Simulation summary

Crystal & Method & Remark & Cahill-Pohl minimum thermal conductivity at 300 K [W/(m K)] & Cahill-Pohl minimum thermal conductivity at high temperature [W/(m K)] & Longitudinal speed of sound [km/s] & Transverse speed of sound [km/s] \\
\hline
amorphous Si oxynitride with 35% N & r²SCAN+rVV10 & a learned potential made the glass & 1.3 & 1.7 & 7.62 & 4.48 \\